Computed values

With spin-polarised G0W0@HSE06 (with r2SCAN+U's spin-orbit coupling added), we obtain for Cu2NiHfO6 (#146) (start: HSE06) a G0W0(HSE06) quasiparticle gap including SOC of 2.12 eV and an energy of the lowest unoccupied d state above the CBM (G0W0 on HSE06, with SOC) of 0.00 eV.